compound	space group	functional	electronic permittivity with the gap widened to HSE06's	static permittivity with the gap widened to HSE06's
B1 baria	-	PBEsol, with the gap widened to HSE06's	3.7	161.0
Al₅As₃Se₃	Pmm2, no. 25	PBEsol, with the gap widened to HSE06's	6.6	9.2